Simulation summary

## CoPt(NH3)4(C2O4)2·4H2O [I222]
r²SCAN+U+rVV10 results
N 2p orbital occupancy per atom: 4.3
mean energy of the filled nitrogen 2p states measured from the valence band edge: -6.03 eV
H 1s orbital occupancy per atom: 0.4
mean energy of the filled hydrogen 1s states measured from the valence band edge: -7.33 eV
Co 3d orbital occupancy per atom: 7.2
mean energy of the filled cobalt 3d states measured from the valence band edge: -1.88 eV

## Ga2Cu4YCaSr4O14 [C2]
r2SCAN results
Y 4d orbital occupancy per atom: 1.2
DOS-weighted average of E − E_F over occupied Y 4d states: -3.50 eV
Cu 3d orbital occupancy per atom: 9.2
DOS-weighted average of E − E_F over occupied Cu 3d states: -2.65 eV
Ga 4s orbital occupancy per atom: 0.5
DOS-weighted average of E − E_F over occupied Ga 4s states: -5.63 eV

## Rb3UF8 [I4/mmm]
r²SCAN+U results
Rb 4p orbital occupancy per atom: 6.0
mean energy of the filled rubidium 4p states measured from the valence band edge: -8.63 eV
U 6d orbital occupancy per atom: 1.3
mean energy of the filled uranium 6d states measured from the valence band edge: -4.51 eV
U 5f orbital occupancy per atom: 2.3
mean energy of the filled uranium 5f states measured from the valence band edge: -2.25 eV

## EuSrCl2F2 [P4mm]
r2SCAN results
F 2p orbital occupancy per atom: 5.7
mean energy of the filled fluorine 2p states measured from the valence band edge: -7.45 eV

## Sn2Ni9Mn [P4/mmm]
r2SCAN results
Mn 3d orbital occupancy per atom: 5.7
DOS-weighted average of E − E_F over occupied Mn 3d states: -2.60 eV
Ni 3d orbital occupancy per atom: 8.9
DOS-weighted average of E − E_F over occupied Ni 3d states: -1.94 eV
Sn 5s orbital occupancy per atom: 1.5
DOS-weighted average of E − E_F over occupied Sn 5s states: -8.61 eV

## HgAgKBr4 [P2_1/m]
r²SCAN+rVV10 results
Br 4p orbital occupancy per atom: 5.6
mean energy of the filled bromine 4p states measured from the valence band edge: -1.86 eV

## Bi2AgNi [P-3m1]
r2SCAN results
Bi 6p orbital occupancy per atom: 3.4
DOS-weighted average of E − E_F over occupied Bi 6p states: -3.20 eV

## CoSrPH [P4/nmm]
r2SCAN results
Co 3d orbital occupancy per atom: 8.0
DOS-weighted average of E − E_F over occupied Co 3d states: -2.26 eV
P 3p orbital occupancy per atom: 4.0
DOS-weighted average of E − E_F over occupied P 3p states: -4.20 eV
H 1s orbital occupancy per atom: 1.6
DOS-weighted average of E − E_F over occupied H 1s states: -3.14 eV